YTi2Co9 (R-3m) by r2SCAN + spin-orbit coupling -> orbital moment μ_L of Y for spins parallel to the c axis -0.020 μB, orbital moment μ_L of Ti for spins parallel to the c axis -0.027 μB, orbital moment μ_L of Y for spins parallel to the a axis -0.010 μB, orbital moment μ_L of Ti for spins parallel to the a axis -0.032 μB
Mo-Ni-Rh compound Mo3NiRh4 (I4/mmm) by r2SCAN meta-GGA -> electronic density of states at the Fermi level N(E_F) 0.71 per eV per atom
NaMgAs (P4/nmm) by r2SCAN meta-GGA -> vibrational Helmholtz energy A_vib at 50 K 31 meV atom⁻¹, vibrational Helmholtz energy A_vib at 100 K 27 meV atom⁻¹, vibrational Helmholtz energy A_vib at 200 K 8 meV atom⁻¹, vibrational Helmholtz energy A_vib at 298 K -22 meV atom⁻¹, vibrational Helmholtz energy A_vib at 600 K -157 meV atom⁻¹, vibrational Helmholtz energy A_vib at 1000 K -395 meV atom⁻¹
ordered Sc0.8In0.2N (I4/m) by r2SCAN meta-GGA -> mean atomic volume 11.7 Å³/atom
V3CrSe8 (vanadium chromium selenide) (P-3m1) by BEEF-vdW (remark: doubtful: it includes the strain energy of another functional's geometry) -> formation energy per atom -0.59 eV atom⁻¹
(S8)3(AsI3) (R3m) by r2SCAN+rVV10 -> B_0 12 GPa
KCo2PdBr8 (potassium cobalt palladium bromide) (P-1) by HSE06 hybrid DFT -> calculated band gap 1.03 eV
La4IrO7 (lanthanum iridium oxide) (C2/m) by HSE06 hybrid DFT -> calculated bandgap E_g for a single spin orientation 2.87 eV
W-Co-Ni compound W2CoNi (C2/m), (010) facet, 6.9-Å-thick slab by PBEsol+DMFT -> long-time d-shell moment in the paramagnet (maximum over sites) 0.590 μB, largest instantaneous d-shell magnetic moment 1.531 μB, ratio of the quasiparticle effective mass to the band mass 1.487
Fe8Co2Si (C2/m) by r2SCAN meta-GGA -> shear modulus G 82 GPa, elastic modulus 214 GPa
EuI2 (europium(II) iodide) (Pnma) by r2SCAN+rVV10 -> shear modulus G 10.4 GPa, elastic modulus 26.7 GPa, Poisson's coefficient ν 0.28, mass density 5.53 g/cm3, incompressibility K 19.9 GPa, A^U 0.48 [measured: EuI2 (monoclinic, P21/c): density = 5.5 g/cm³ (298 K)]
As2S0.312Se2.688 (P21/c), random alloy by HSE06 hybrid DFT -> calculated E_gap with SO coupling 2.04 eV, calculated E_g (direct) 2.37 eV, calculated band gap bowing parameter 0.35 eV